Computed values

Nb5TaN6 (P-6m2) was studied in PBEsol, where its wavenumber of the lowest-lying optical phonon at the Brillouin zone centre (negative if imaginary) equals 83.71 cm⁻¹, its phonon-limited basal-plane resistivity at 300 K equals 16.89 micro-ohm cm, its phonon resistivity ρph parallel to c at T = 300 K equals 17.62 micro-ohm cm, its electron-phonon coupling constant λ equals 0.191 and its mean free path le of conduction electrons at 300 K equals 14.57 nm.
Ca4SeTe3 (Cmmm) was studied in r²SCAN, where its wavenumber of the lowest-lying optical phonon at the Brillouin zone centre (negative if imaginary) equals 63.22 cm⁻¹, its mean high-frequency relative permittivity equals 5.723 and its isotropically averaged refractive index n(λ → ∞) equals 2.392.
CoFe2Ir6Zr3 (C2/m) was studied in r²SCAN (remark: doubtful: the cell isn't fully relaxed), where its wavenumber of the lowest-lying optical phonon at the Brillouin zone centre (negative if imaginary) equals -199.2 cm⁻¹.
HfSi2GeO8 (Immm) was studied in PBEsol, where its wavenumber of the lowest-lying optical phonon at the Brillouin zone centre (negative if imaginary) equals 27.41 cm⁻¹, its mean high-frequency relative permittivity equals 4.272, its isotropic average of the lattice thermal conductivity tensor at 300 K equals 8.496 W/(m K), its mean κ_lat of the monoisotopic crystal at T = 300 K equals 8.567 W/(m K) and its isotropically averaged refractive index n(λ → ∞) equals 2.067.
Within PET-OMat-S (machine-learned potential), RuPdNi2 (P4/mmm) (on the lattice of MnPdNi2) is found to have a wavenumber of the lowest-lying optical phonon at the Brillouin zone centre (negative if imaginary) of 132.0 cm⁻¹.
B2PAs (Pmc2_1) (under biaxial strain of +2.4% in the (001) plane, other dimensions fixed) was studied in r²SCAN, where its wavenumber of the lowest-lying optical phonon at the Brillouin zone centre (negative if imaginary) equals 145.1 cm⁻¹.
AuPS2 (Pm) (+2% biaxial strain in the (100) plane, other dimensions held) was studied in rev-vdW-DF2, where its wavenumber of the lowest-lying optical phonon at the Brillouin zone centre (negative if imaginary) equals 75.64 cm⁻¹.
Pt5ScSi (P4/mmm) was studied in PET-MAD-S 1.6 (machine-learned potential), where its wavenumber of the lowest-lying optical phonon at the Brillouin zone centre (negative if imaginary) equals 64.67 cm⁻¹.
Within HSE06, chromium gallium carbide (C2/m) (remark: doubtful) is found to have a wavenumber of the lowest-lying optical phonon at the Brillouin zone centre (negative if imaginary) of 116.7 cm⁻¹.
AgK2OBr (P4/mmm) (with the lattice vectors of K2NaOBr) was studied in r²SCAN, where its wavenumber of the lowest-lying optical phonon at the Brillouin zone centre (negative if imaginary) equals 48.09 cm⁻¹.
Within r²SCAN, Zn3Pt6Mo2Cr (Cmmm) (remark: not the ground state) is found to have a wavenumber of the lowest-lying optical phonon at the Brillouin zone centre (negative if imaginary) of 69.18 cm⁻¹.
ordered Sr2Si0.5Ge0.5O4 (F222) ([100], [001] shear strain component = +2.25%) was studied in PBEsol, where its wavenumber of the lowest-lying optical phonon at the Brillouin zone centre (negative if imaginary) equals 69.52 cm⁻¹.
elemental phosphorus (R-3m) (at a pressure of 4 GPa) was studied in rVV10, where its wavenumber of the lowest-lying optical phonon at the Brillouin zone centre (negative if imaginary) equals 51.28 cm⁻¹.
ordered Sn0.5Si0.125Ge0.375 (Cm) was studied in r²SCAN, where its wavenumber of the lowest-lying optical phonon at the Brillouin zone centre (negative if imaginary) equals 41.71 cm⁻¹.
AlPt4Ti (Cmmm) (with the lattice vectors of TiCu4Al) was studied in EAM (force field), where its wavenumber of the lowest-lying optical phonon at the Brillouin zone centre (negative if imaginary) equals -59.12 cm⁻¹.
Within HSE06, cubic Laves phase Cr2Ta (+2% [111] uniaxial strain) is found to have a wavenumber of the lowest-lying optical phonon at the Brillouin zone centre (negative if imaginary) of 149.6 cm⁻¹.
ordered IrSbSe0.75S0.25 (R3) (with the lattice vectors of Ir4Bi4Se3S) was studied in PBEsol, where its wavenumber of the lowest-lying optical phonon at the Brillouin zone centre (negative if imaginary) equals 95.35 cm⁻¹.
Within PET-OMAD-S (machine-learned potential), Cu3Au-type Ir3Nb (at a pressure of 2 GPa) is found to have a wavenumber of the lowest-lying optical phonon at the Brillouin zone centre (negative if imaginary) of 137.2 cm⁻¹.
Within optB88-vdW, RhCa2 (I4/mmm) is found to have a wavenumber of the lowest-lying optical phonon at the Brillouin zone centre (negative if imaginary) of 107.2 cm⁻¹.
ordered PtSSe0.5Te0.5 (P3m1) was studied in rev-vdW-DF2, where its wavenumber of the lowest-lying optical phonon at the Brillouin zone centre (negative if imaginary) equals 35.06 cm⁻¹.
ordered ZnS0.5Se0.5 (I-42d) (+0.5% equibiaxial strain in (110)) was studied in MACE-MPA-0 (machine-learned potential), where its wavenumber of the lowest-lying optical phonon at the Brillouin zone centre (negative if imaginary) equals 74.99 cm⁻¹.
Ga3PtY3Si2 (P-62m) was studied in HSE06, where its wavenumber of the lowest-lying optical phonon at the Brillouin zone centre (negative if imaginary) equals 95.44 cm⁻¹.
TaAsO5 (P4/n) was studied in PBEsol, where its wavenumber of the lowest-lying optical phonon at the Brillouin zone centre (negative if imaginary) equals 75.73 cm⁻¹.
Within Stillinger-Weber (force field), HgZn3Se3Te (P3m1) is found to have a wavenumber of the lowest-lying optical phonon at the Brillouin zone centre (negative if imaginary) of 37.69 cm⁻¹.